Crystal  Space group  Case  Theory  Calculated smallest direct gap [eV]  Mean in-plane stress, positive in tension [GPa]
monoclinic HgCd5S3Te3  Cm  +1.6% biaxial (001) strain at constant perpendicular cell length  HSE06 hybrid DFT  1.075  1.596